Computed values

Crystal; Space group; Method; Result
RbKH2I4; I222; r²SCAN; "conventional cell volume 587.0 Å³; number of formula units Z 2"
V6BeP; Pm-3; GGA-PBE; conventional cell volume (8 atoms) 98.88 Å³
Ca2MgAsSb; Cmc2_1; r²SCAN; "conventional cell volume 559.1 Å³; number of formula units Z 4"
SrAuAs; I41md; PET-OMAD-S (machine-learned potential); "conventional cell volume 293.1 Å³; number of formula units Z 4"